- TlPb3Br7 (C2/m): r2SCAN+rVV10 energy above hull (E_hull) 58 meV/atom, cohesive energy Ec 3.00 eV per atom, crystal density 6.33 g/cm3, DFT+SOC formation energy -0.899 eV per atom